{"formula": "AsTeBr", "sg": "R3m, no. 160", "xc": "HSE06+D3, of the electrons alone, at long wavelengths", "birefringence δ": 1.000, "refractive index n": 3.433}
{"formula": "Sr3Lu4O9", "sg": "R32, no. 155", "xc": "r2SCAN0, of the electrons alone, at long wavelengths", "birefringence δ": 0.029, "refractive index n": 1.839}
{"formula": "potassium thioantimonate", "sg": "I-43m, no. 217", "xc": "r2SCAN, of the electrons alone, at long wavelengths", "birefringence δ": 0.000, "refractive index n": 1.949}
{"formula": "BaCuBSe3", "sg": "P21", "xc": "HSE06, of the electrons alone, at long wavelengths", "birefringence δ": 0.394, "refractive index n": 2.291}
{"formula": "Ba4Nb2O9", "sg": "P63/m, no. 176", "xc": "r2SCANh, of the electrons alone, at long wavelengths", "birefringence δ": 0.106, "refractive index n": 1.900}
{"formula": "KNa2Pb3Mg3In3Se12", "sg": "P2/m, no. 10", "xc": "r2SCAN, of the electrons alone, at long wavelengths", "birefringence δ": 0.331, "refractive index n": 2.833}
{"formula": "Ca4Bi2O9", "sg": "P-3c1, no. 165", "xc": "r2SCANh, of the electrons alone, at long wavelengths", "birefringence δ": 0.023, "refractive index n": 1.948}
{"formula": "SrGd2O4", "sg": "Pnma", "xc": "HSE06, on the structure from r2SCAN, of the electrons alone, at long wavelengths", "birefringence δ": 0.054, "refractive index n": 1.964}
{"formula": "MgAl3GeN5", "sg": "P21, no. 4", "xc": "r2SCAN, of the electrons alone, at long wavelengths", "birefringence δ": 0.045, "refractive index n": 2.091}
{"formula": "palmierite-type strontium orthovanadate", "xc": "r2SCAN, of the electrons alone, at long wavelengths", "birefringence δ": 0.012, "refractive index n": 1.895}
{"formula": "Ga4Al2P4S3", "sg": "Pmn21", "xc": "r2SCANh, of the electrons alone, at long wavelengths", "birefringence δ": 0.130, "refractive index n": 2.570}
{"formula": "InAsS3", "sg": "Cmc21, no. 36", "xc": "HSEsol, of the electrons alone, at long wavelengths", "birefringence δ": 0.955, "refractive index n": 2.894}